Q: What does r²SCAN give for Ta2MoC2Si (I4mm, no. 107)?
A: The volume of the unit cell (12 atoms) is 161.2 Å³.

Task: estimate the GGA-PBEsol result for K3B2Nb3O12 (P31m, no. 157).
Answer: volume of the unit cell (Z = 1) 263.4 Å³ and volume per atom 13.17 Å³

Q: What does DFT-LDA give for SrYAlGa3 (R3m)?
A: The volume of the unit cell (hexagonal axes, 18 atoms) is 354.7 Å³.

Task: estimate the HISS result for Li2MgSnSe4 (P2/m, no. 10).
Answer: volume of the unit cell (Z = 1) 165.7 Å³

Q: What does r²SCAN give for SrO3 (Aea2, no. 41)?
A: The volume of the unit cell (Z = 4) is 228.0 Å³.

Q: What does r²SCAN give for RhIrSb (Pnma, no. 62)?
A: The volume of the unit cell is 196.6 Å³ and the number of formula units Z is 4.

Task: estimate the r2SCAN+D3(BJ)-ATM result for CuPO2 (I-42d, no. 122).
Answer: volume of the unit cell (16 atoms) 182.5 Å³

Task: estimate the GGA-PBEsol result for AgSbTe (Pnma, no. 62).
Answer: volume of the unit cell 384.5 Å³ and number of formula units Z 4

Task: estimate the GGA-PBEsol result for Hf4Ge2Si4SbTe (Amm2, no. 38).
Answer: volume of the unit cell (Z = 2) 434.6 Å³

Task: estimate the GGA-PBEsol result for Mg6S4SeTe (Cm, no. 8).
Answer: volume of the unit cell 593.0 Å³ and number of formula units Z 2

Task: estimate the r²SCAN result for Tb4Zn3Al (Im-3m).
Answer: volume of the unit cell (16 atoms) 367.0 Å³

Q: What does GGA-PBEsol give for BeSiP2 (Pna21, no. 33)?
A: The volume of the unit cell (Z = 4) is 263.6 Å³ and the volume per atom is 16.47 Å³.

Q: What does MS0 give for KIn3F4 (Pm, no. 6)?
A: The volume of the unit cell (Z = 1) is 157.8 Å³.

Task: estimate the r2SCAN+D3(BJ) result for BaBi2O4 (R-3m).
Answer: volume of the unit cell (hexagonal axes, 21 atoms) 426.5 Å³ and volume per atom 20.31 Å³

Q: What does rev-vdW-DF2 give for RbMnSb (P4/nmm, no. 129)?
A: The volume of the unit cell (6 atoms) is 180.8 Å³.

Task: estimate the AM05 result for BaTiSe3 (P4mm).
Answer: volume of the unit cell (5 atoms) 126.0 Å³